{"compound": "Pu4PS3", "space_group": "#139", "method": "DFT-r2SCAN", "mean atomic volume [Å^3/atom]": 22.8}
{"compound": "Sr2Ca", "space_group": "#63", "method": "DFT-r2SCAN", "mean atomic volume [Å^3/atom]": 51.7}
{"compound": "La2ScNiPt2C4", "space_group": "#6", "method": "DFT-r2SCAN", "mean atomic volume [Å^3/atom]": 16.3}
{"compound": "ordered Sn0.375Ge0.5Si0.125", "space_group": "#160", "method": "r2SCAN+rVV10", "mean atomic volume [Å^3/atom]": 26.5}
{"compound": "Sc2Co2Zn", "space_group": "#71", "method": "DFT-r2SCAN", "mean atomic volume [Å^3/atom]": 15.6}
{"compound": "MgSbS2Cl", "space_group": "#12", "method": "DFT-PBEsol", "mean atomic volume [Å^3/atom]": 21.9}
{"compound": "Ni2Fe2Co3", "space_group": "#160", "method": "SevenNet-0 (machine-learned potential)", "mean atomic volume [Å^3/atom]": 11.0}
{"compound": "YAlN2", "space_group": "#156", "method": "DFT-PBEsol", "mean atomic volume [Å^3/atom]": 14.1}